Task: estimate the DFT (r2SCAN) result for Co4Si7P [No. 215].
Answer: net magnetic moment 0.00 μB per formula unit

Task: estimate the optPBE-vdW result for Zn2SbMn3O8 [No. 166] (remark: not the ground state).
Answer: net magnetic moment 13.81 μB per formula unit

Task: estimate the r2SCAN+rVV10 result for Mg3CdSe4 [I-42m].
Answer: net magnetic moment 0.00 μB per formula unit

Task: estimate the r2SCAN+D4 result for Li2Ag4Te2Se [No. 164].
Answer: net magnetic moment 0.00 μB per formula unit

Task: estimate the DFT (r2SCAN) result for MnZnSi (manganese zinc silicide) [No. 139] (remark: doubtful; another spin order may be lower).
Answer: net magnetic moment 0.74 μB per formula unit

Q: What does r2SCAN0 give for MnCl2 (manganese(II) chloride) [No. 12]?
A: The net magnetic moment is 0.00 μB per formula unit.

Task: estimate the DFT (r2SCAN) result for La12Co5Ga [C2/m].
Answer: net magnetic moment 0.00 μB per formula unit

Q: What does r2SCAN+rVV10 give for AgInTe2 (silver indium telluride) [No. 28]?
A: The net magnetic moment is 0.00 μB per formula unit.

Q: What does hybrid DFT (HSE06) give for C5A3 (pentacalcium trialuminate)?
A: The net magnetic moment is 0.00 μB per formula unit.

Q: What does BLYP give for V5Ge3 [I4/mcm]?
A: The net magnetic moment is 0.00 μB per formula unit.

Q: What does r2SCAN+rVV10 give for K3PdP2I [No. 63]?
A: The net magnetic moment is 0.00 μB per formula unit.

Q: What does DFT (r2SCAN) give for HfZrCo4Si2 (hafnium zirconium cobalt silicide) [No. 123]?
A: The net magnetic moment is 4.0 μB per formula unit.

Task: estimate the hybrid DFT (HSE06) result for Cs2SnTe3 [P-1].
Answer: net magnetic moment 0.00 μB per formula unit

Q: What does DFT (r2SCAN) give for CuBS2 [No. 21]?
A: The net magnetic moment is 0.00 μB per formula unit.

Task: estimate the DFT (r2SCAN) result for Ba6FeCoC8 [P-1] (remark: another spin order may be lower).
Answer: net magnetic moment 1.36 μB per formula unit

Q: What does DFT-PBEsol give for ZnTe [F-43m]?
A: The net magnetic moment is 0.00 μB per formula unit.